First-principles data

* Ge3 O1 Ti4 (Cmmm): MACE-MPA-0 (machine-learned potential) (remark: doubtful: it relaxed to a cell whose proportions differ from the given one's by over 8%) unit cell volume (Z = 2) 248.6 Å³
* Co1 Mo1 Ni1 Ti1 (F4̄3m): RPBE unit cell volume (16 atoms) 213.5 Å³
* Cu1 Ga1 Ir4 Mn2 (R3̄m): r²SCAN unit cell volume (hexagonal axes, Z = 3) 324.0 Å³
* Cs3 Na1 S2 (P4̄m2): PET-MAD-S 1.6 (machine-learned potential) unit cell volume 245.0 Å³, number of formula units Z 1
* Ga2 Li1 Sc2 (P4/mbm): GGA-PBE unit cell volume (10 atoms) 194.7 Å³
* Al1 La2 O6 Sc1 (P6̄m2): GGA-PBE unit cell volume (Z = 1) 146.5 Å³
* hafnium titanate (I4̄m2): CHGNet 0.3.0 (machine-learned potential) unit cell volume 155.7 Å³, number of atoms in the cell 12
* Au1 O1 Rb1 (I4/mmm): r²SCAN unit cell volume (24 atoms) 577.7 Å³